- SrVAlS$_{4}$ (No. 125): vdW-DF (remark: another spin order may be lower) magnetic moment 2.00 μB per formula unit
- K$_{3}$GaF$_{6}$ (No. 225): r2SCAN+rVV10 magnetic moment 0.00 μB per formula unit
- Ca$_{2}$In$_{5}$Si (No. 123): r²SCAN magnetic moment 0.00 μB per formula unit
- Li2BaIr (Cmcm): optB86b-vdW magnetic moment 0.00 μB per formula unit
- CaIn2Pb2 (C2/m): r²SCAN magnetic moment 0.00 μB per formula unit
- Li2MnCoAs2 (P-4m2): GGA-PBE (remark: doubtful; another spin order may be lower) magnetic moment 1.67 μB per formula unit
- CoPt$_{4}$Pd (No. 123): r²SCAN magnetic moment 3.90 μB per formula unit
- Ni$_{7}$Al (No. 139): LDA magnetic moment 2.49 μB per formula unit
- K$_{2}$BaSrAs$_{2}$ (No. 26): r2SCAN+rVV10 magnetic moment 0.00 μB per formula unit
- TiTa$_{3}$Co$_{8}$ (No. 115): GGA-PBEsol (remark: doubtful; another spin order may be lower) magnetic moment 2.55 μB per formula unit
- TiMnIrRu (No. 216): r²SCAN (remark: other calculations of this phase find no net moment) magnetic moment 4.14 μB per formula unit
- UON (No. 131): r²SCAN magnetic moment 1.00 μB per formula unit
- L12 Fe$_{3}$Pt (No. 221): GGA-PBEsol magnetic moment 8.46 μB per formula unit
- KRuP (No. 129): r2SCAN+rVV10 magnetic moment 0.00 μB per formula unit
- ZnCrO$_{3}$ (No. 15): r2SCAN+U magnetic moment 2.0 μB per formula unit
- MnSb2S4 (C2/m): r2SCAN+rVV10 magnetic moment 0.00 μB per formula unit
- CoPdNi$_{4}$ (No. 65): GGA-PBEsol (remark: another spin order may be lower) magnetic moment 4.66 μB per formula unit
- LaPd2Ge2 (I4/mmm): r²SCAN magnetic moment 0.00 μB per formula unit
- NaLiCu2H4 (I-42m): HSE magnetic moment 0.00 μB per formula unit
- Ti$_{2}$GeN (No. 194): r²SCAN magnetic moment 0.00 μB per formula unit
- LaBi (No. 225): r²SCAN magnetic moment 0.00 μB per formula unit
- Ba$_{2}$SrRuSe$_{6}$ (No. 87): r²SCAN (remark: another spin order may be lower) magnetic moment 1.25 μB per formula unit
- Ba$_{2}$La$_{2}$Mn$_{4}$O$_{11}$ (No. 139): r2SCAN+U magnetic moment 0.00 μB per formula unit
- Mn$_{3}$Co$_{4}$Ge (No. 139): r²SCAN magnetic moment 13.02 μB per formula unit